Simulation summary

formula & space group & method & result \\
\hline
LaAgAs & No. 194 & optPBE-vdW & conventional cell volume 146.1 Å³; number of formula units Z 2 \\
Ga4P4Se3S13 & No. 1 & r2SCAN+rVV10 & volume of the conventional unit cell 571.9 Å³; number of formula units Z 1 \\
Pb3HfTi2O9 & No. 65 & GGA-PBE & unit-cell volume 392.8 Å³; number of formula units Z 2 \\
CuAg5 & No. 123 & r²SCAN & unit-cell volume (6 atoms) 97.92 Å³ \\
Zr4Pd5Sb5 & No. 82 & r²SCAN & unit cell volume (Z = 2) 633.6 Å³ \\
I2BrF & No. 12 & PET-MAD-S 1.6+D3(BJ) (machine-learned potential) & unit-cell volume (16 atoms) 544.8 Å³; volume per atom 34.05 Å³ \\
NaTlMgF6 & No. 102 & r²SCAN & cell volume V (18 atoms) 242.6 Å³ \\
Ta3Tl2S6 & R32 & GGA-PBEsol & unit cell volume (hexagonal axes, Z = 3) 691.6 Å³; volume per atom 20.96 Å³ \\
Pt3Ge5 & No. 31 & r²SCAN & conventional cell volume (Z = 4) 574.1 Å³ \\
TiTaIrNi5 & No. 25 & HSE & unit cell volume 97.56 Å³; number of formula units Z 1 \\
GeSiO4 & No. 173 & GGA-PBEsol & unit cell volume 199.4 Å³; number of formula units Z 2 \\
Pb4GeSn3 & Cmm2 & r²SCAN & unit-cell volume 589.9 Å³; number of formula units Z 2 \\
Ca3Zn & No. 123 & GGA-PBEsol & cell volume (4 atoms) 127.2 Å³ \\
TmHgPb & No. 189 & r²SCAN & conventional cell volume 236.0 Å³; number of formula units Z 3 \\
Sc4MoSi3 & No. 140 & r²SCAN & unit cell volume (32 atoms) 569.0 Å³; volume per atom 17.78 Å³ \\
VNiIrPt & No. 47 & GGA-PBEsol & unit-cell volume (4 atoms) 52.09 Å³; volume per atom 13.02 Å³ \\
Ag3Bi3ZrS8 & No. 166 & MACE-MPA-0 (machine-learned potential) & unit cell volume (hexagonal axes, Z = 3) 1066 Å³; volume per atom 23.69 Å³ \\
Li5Co4O9 & No. 164 & r2SCAN+U & volume of the unit cell 144.9 Å³; number of atoms in the cell 18 \\
Eu2HfZrO6 & No. 225 & PBE+U & unit cell volume 574.0 Å³; number of atoms in the cell 40 \\
IrCuAl3 & No. 107 & optB88-vdW & cell volume 143.7 Å³; number of formula units Z 2 \\
CoAl & P2/m & GGA-PBE & unit cell volume 95.94 Å³; number of formula units Z 4 \\
MnH4P2O6 & No. 15 & r2SCAN+U+rVV10 & unit cell volume 542.9 Å³; number of atoms in the cell 52 \\
Ba3SSe2 & No. 187 & PET-OMat-S+D3(BJ) (machine-learned potential) & cell volume 418.2 Å³; number of formula units Z 2 \\
Mo2PdNiSi2 & F-43m & r²SCAN & unit cell volume 1497 Å³; number of atoms in the cell 96; volume per atom 15.59 Å³ \\
Sr4HgPb2 & No. 166 & r²SCAN & unit cell volume (hexagonal axes, Z = 3) 792.3 Å³ \\
Y2GeS & No. 166 & r²SCAN & cell volume (hexagonal axes, 12 atoms) 283.4 Å³; volume per atom 23.62 Å³ \\
CaTiCd4Sb4 & No. 10 & RPBE & cell volume (10 atoms) 286.9 Å³ \\
Mg3BiAs2P & P63mc & r2SCAN+rVV10 & unit-cell volume (14 atoms) 335.0 Å³ \\
Ti3Mo3Co7 & R3m & DFT-LDA & volume of the unit cell (hexagonal axes, Z = 3) 466.8 Å³; volume per atom 11.97 Å³ \\
rhodochrosite (MnCO3) & R-3c & MACE-MPA-0 (machine-learned potential) & volume of the conventional unit cell (hexagonal axes) 329.6 Å³; number of atoms in the cell 30 \\
K2Fe2AlGaH12 & No. 5 & GGA-PBEsol & conventional cell volume 371.3 Å³; number of formula units Z 2; volume per atom 10.31 Å³ \\
Ba2SrAs2O8 & No. 166 & PET-MAD-S 1.6+D3(BJ) (machine-learned potential) & unit cell volume (hexagonal axes) 588.5 Å³; number of formula units Z 3 \\